First-principles data

With r²SCAN+rVV10, we obtain for wurtzite CuI a conventional cell volume of 106.9 Å³, a number of formula units Z of 2 and a volume per atom of 26.73 Å³.
Calculations on Mg2CdO3 [I4/mmm] with PBEsol0 yield a conventional cell volume of 127.5 Å³ and a number of formula units Z of 2.
Calculations on RbKLi2Se2 [P4mm] with r²SCAN+rVV10 yield a conventional cell volume (6 atoms) of 150.3 Å³.
With revPBE, we obtain for Ba2YInSe5 [Cmc21] a conventional cell volume (Z = 4) of 1150 Å³ and a volume per atom of 31.95 Å³.
Calculations on tetragonal Ti4Mo2CoNi [I4/mmm] with MS-PBEl yield a conventional cell volume of 232.0 Å³ and a number of atoms in the cell of 16.
Calculations on double perovskite Ba2ZnWO6 with DFT (r2SCAN) yield a conventional cell volume (Z = 4) of 536.8 Å³.
With DFT (PBEsol), we obtain for monoclinic Rb2SbSnH [P2_1/m] a conventional cell volume of 340.9 Å³ and a number of atoms in the cell of 10.
With DFT (r2SCAN), we obtain for trigonal Li6AsF3 [P-3] a conventional cell volume (20 atoms) of 236.6 Å³.